Computed values

r2SCAN+rVV10 predicts that RaCuScSe3 [Cmcm] has a mean Bader charge (Ra) of 1.48 e, a mean Bader charge (Cu) of 0.33 e, a mean Bader charge (Sc) of 1.80 e and a mean Bader charge (Se) of -1.20 e.
r²SCAN gives Ag1 Au1 Zn1 [Imm2] a mean Bader charge (Ag) of -0.01 e, a mean Bader charge (Au) of -0.51 e and a mean Bader charge (Zn) of 0.52 e.
r²SCAN gives Au2 Zn4 Zr3 [C2/m] a mean Bader charge (Zr) of 1.38 e, a mean Bader charge (Au) of -1.49 e and a mean Bader charge (Zn) of -0.29 e.
r2SCAN+rVV10 gives Ca1 Se4 Sn3 [Cmmm] a mean Bader charge (Ca) of 1.48 e, a mean Bader charge (Sn) of 0.93 e and a mean Bader charge (Se) of -1.07 e.
r²SCAN gives In12 Pt7 Sr2 [P-6] a mean Bader charge (Sr) of 1.44 e, a mean Bader charge (Pt) of -1.36 e and a mean Bader charge (In) of 0.55 e.
r²SCAN predicts that Ni1 Rh2 Si2 Y1 [Imma] has a mean Bader charge (Y) of 1.78 e, a mean Bader charge (Ni) of -0.47 e, a mean Bader charge (Rh) of -1.06 e and a mean Bader charge (Si) of 0.40 e.
r²SCAN predicts that Ag1 O3 Pt1 [R-3] has a mean Bader charge (Ag) of 0.89 e, a mean Bader charge (Pt) of 1.72 e and a mean Bader charge (O) of -0.87 e.
r²SCAN gives Mg7PdIn2 [C2/c] a mean Bader charge (Mg) of 1.33 e, a mean Bader charge (Pd) of -4.46 e and a mean Bader charge (In) of -2.43 e.
r2SCAN+rVV10 gives Ag1 I6 In1 Na2 [R3] a mean Bader charge (Na) of 0.86 e, a mean Bader charge (Ag) of 0.36 e, a mean Bader charge (In) of 1.23 e and a mean Bader charge (I) of -0.55 e.
r²SCAN predicts that La2Ni3RuAs4 [P-4m2] has a mean Bader charge (La) of 1.56 e, a mean Bader charge (Ni) of -0.12 e, a mean Bader charge (Ru) of -0.37 e and a mean Bader charge (As) of -0.59 e.
r2SCAN+rVV10 predicts that Na2HgSnTe4 [C2] has a mean Bader charge (Na) of 0.84 e, a mean Bader charge (Hg) of 0.18 e, a mean Bader charge (Sn) of 0.85 e and a mean Bader charge (Te) of -0.68 e.
r²SCAN gives Eu1 F5 Y1 [C2/c] a mean Bader charge (Eu) of 1.73 e, a mean Bader charge (Y) of 2.39 e and a mean Bader charge (F) of -0.82 e.